First-principles data

| compound | space group | theory | result |
|---|---|---|---|
| I41/a CaMoO4(001) on 4H SiC(11-20) | - | r2SCAN+rVV10 with HSE06 band edges | valence-band edge of CaMoO4 above that of SiC -2.85 eV; conduction-band edge of CaMoO4 above that of SiC -1.17 eV |
| C12H8CuN5S2 | P-1 | r2SCAN + SOC | spin-splitting energy ΔE (VB) 0.00 meV; k-linear spin-splitting coefficient of the valence band 0.00 eV Å; spin splitting of the conduction band 0.00 meV; CB spin-splitting coefficient α 0.00 eV Å |
| MnCo7 | Fm-3m | r2SCAN | fractional change in magnetic moment per fractional change in volume 0.42; bulk modulus B 196 GPa |
| Mn5Co4Ru | P4/mmm | r2SCAN | imaginary dielectric function ε_2 (interband only) at 0.5 eV 81; imaginary dielectric function ε_2 (interband only) at 0.75 eV 49; imaginary dielectric function ε_2 (interband only) at 1 eV 33; imaginary dielectric function ε_2 (interband only) at 1.25 eV 22; imaginary dielectric function ε_2 (interband only) at 1.5 eV 18; imaginary dielectric function ε_2 (interband only) at 2 eV 18 |